Computed values

[r2SCAN+rVV10] RuMo2Se4 [P-1], temperature: 780, grain: 50: highest principal lattice thermal conductivity (LTC) at 780 K from an r2SCAN phonon BTE calculation = 4.13 W/(m·K), direction-averaged phonon thermal conductivity of the isotopically pure crystal at 780 K from the Boltzmann transport equation with r2SCAN = 3.80 W/(m·K), τ_4ph⁻¹/τ_tot⁻¹ for heat-carrying modes (r2SCAN-BTE, T = 780 K) = 4.4 %, Λ_50 at 780 K (phonon BTE, r2SCAN) = 55.8 nm, r2SCAN-BTE κ_l ∥ a at 780 K = 3.98 W/(m·K), b-axis lattice thermal conductivity at 780 K from the Boltzmann transport equation with r2SCAN = 3.92 W/(m·K)